Computed values

## CaZn2(PO4)2 (P-1)
r²SCAN results
cv at 298 K: 0.610 kJ/(kg K)

## Ca3GeSe4 (Pmm2)
r2SCAN+rVV10 results
cv at 298 K: 0.375 kJ/(kg K)

## cubic Ac₃CsF₁₀ (Fm3̄m)
r²SCAN results
cv at 298 K: 0.319 kJ/(kg K)

## Cs2CoF6 (Fm-3m)
r2SCAN+U results
cv at 298 K: 0.432 kJ/(kg K)

## olivine FePO4 (Pnma)
r2SCAN+U results
cv at 298 K: 0.646 kJ/(kg K)

## trigonal MgSb₄Te₇ (P3̄m1)
r2SCAN+rVV10 results
cv at 298 K: 0.209 kJ/(kg K)

## monoclinic DyLiP₄O₁₂ (C2/c)
r²SCAN results
cv at 298 K: 0.577 kJ/(kg K)

## YPdF6 (P-1)
r²SCAN results
cv at 298 K: 0.554 kJ/(kg K)

## SnVO4 (Cmmm)
r2SCAN+U results
cv at 298 K: 0.469 kJ/(kg K)

## orthorhombic Y₂BaS₄ (Pnma)
r2SCAN+rVV10 results
cv at 298 K: 0.366 kJ/(kg K)

## monoclinic IrInSe₃ (C2/m)
r²SCAN results
cv at 298 K: 0.217 kJ/(kg K)

## monoclinic V₆SrO₁₁ (Cc)
r2SCAN+U results
cv at 298 K: 0.600 kJ/(kg K)

## monoclinic CuBF₅ (C2/c)
r²SCAN results
cv at 298 K: 0.741 kJ/(kg K)

## trigonal NiY₆Si₂S₁₄ (P3)
r²SCAN results
cv at 298 K: 0.464 kJ/(kg K)

## rhombohedral V₂Ca₂BaO₈ (R3̄)
r²SCAN results
cv at 298 K: 0.551 kJ/(kg K)

## trigonal MnZnSrF₆ (P312)
r2SCAN+U results
cv at 298 K: 0.617 kJ/(kg K)

## tetragonal SnMg₂SiP₄ (I4̄)
r²SCAN results
cv at 298 K: 0.536 kJ/(kg K)

## monoclinic ordered Hg₀.₅Zn₀.₅Te (Cm)
r2SCAN+rVV10 results
cv at 298 K: 0.186 kJ/(kg K)

## trigonal Hf₂CN₄ (P3̄m1)
r²SCAN results
cv at 298 K: 0.280 kJ/(kg K)

## monoclinic ZnTeO₄ (P2/c)
r²SCAN results
cv at 298 K: 0.431 kJ/(kg K)

## triclinic AlInZnTeSe₃ (P1)
r2SCAN+rVV10 results
cv at 298 K: 0.287 kJ/(kg K)

## monoclinic La₂Te₄O₁₁ (C2/c)
r²SCAN results
cv at 298 K: 0.352 kJ/(kg K)

## Rb6Si2O7 (P21/c)
r²SCAN results
cv at 298 K: 0.440 kJ/(kg K)

## Ca6GaN5 (P63/mcm)
r²SCAN results
cv at 298 K: 0.658 kJ/(kg K)